Simulation summary

| Compound | Space group | Functional | Remark | Result |
|---|---|---|---|---|
| InTe | C2/m | PBEsol+D3(BJ) | - | cell volume V (24 atoms) 774.4 Å³ |
| ordered Si<sub>0.5</sub>Ge<sub>0.5</sub> | I2<sub>1</sub>3 | PBEsol | - | unit cell volume 308.0 Å³; number of atoms in the cell 16 |
| K<sub>2</sub>Sr<sub>2</sub>AsP | P-4m2 | PBEsol | - | unit cell volume 203.6 Å³; number of atoms in the cell 6 |
| Ag3Cu4 | I4/mmm | r2SCAN | - | unit cell volume (14 atoms) 195.5 Å³; volume per atom 13.96 Å³ |
| ZnInAlO<sub>4</sub> | Cmcm | r2SCAN | - | cell volume (28 atoms) 322.3 Å³ |
| HfNb<sub>3</sub>B<sub>8</sub> | P6/mmm | PET-OMAD-S (machine-learned potential) | - | volume of the unit cell (12 atoms) 111.0 Å³ |
| CdZnS<sub>2</sub> | R3m | PET-OMat-S (machine-learned potential) | - | volume of the unit cell (hexagonal axes) 277.1 Å³; number of formula units Z 3 |
| CsRbMg<sub>2</sub>Bi<sub>2</sub> | P4mm | r²SCAN+rVV10 | - | cell volume V (6 atoms) 219.3 Å³ |
| RbO<sub>2</sub>Cl | Cmcm | SevenNet-0 (machine-learned potential) | doubtful: it relaxed to a cell whose proportions differ from the given one's by over 8% | unit cell volume (Z = 4) 355.8 Å³ |
| Mo<sub>2</sub>PdCu | P4/nmm | r2SCAN | - | volume of the conventional unit cell (8 atoms) 116.6 Å³; volume per atom 14.58 Å³ |
| HfTiSbSe<sub>6</sub> | C2/m | r²SCAN+rVV10 | - | unit cell volume 919.4 Å³; number of formula units Z 4 |
| Zr<sub>2</sub>ZnAl | I4/mmm | PET-MAD-S 1.6 (machine-learned potential) | - | volume of the conventional unit cell 149.9 Å³; number of atoms in the cell 8 |